Simulation summary

[DFT (LDA)] InGa3As4 [R3m]: cell volume V (hexagonal axes) = 565.2 Å³, number of formula units Z = 3
[DFT-r2SCAN] TlYb2F6 [I-42m, No. 121]: cell volume (Z = 2) = 342.2 Å³
[DFT-r2SCAN] Sr2P4O12·6H2O [P-1, No. 2]: unit cell volume (36 atoms) = 376.6 Å³, volume per atom = 10.46 Å³
[DFT-PBEsol] Mg2Cd2S3Se [Cmm2, No. 35]: volume of the unit cell = 391.2 Å³, number of atoms in the cell = 16
[DFT-PBEsol] Sc2CoAlGe [C2/m, No. 12]: unit cell volume (20 atoms) = 339.0 Å³
[DFT-PBEsol] HfZrTi2S8 [Pmm2, No. 25]: volume of the unit cell = 217.4 Å³, number of atoms in the cell = 12
[DFT-HSE06] PbO2 [Pnma]: cell volume V (12 atoms) = 157.6 Å³
[DFT-PBEsol] Ti2HgN [P63/mmc]: cell volume = 110.7 Å³, number of atoms in the cell = 8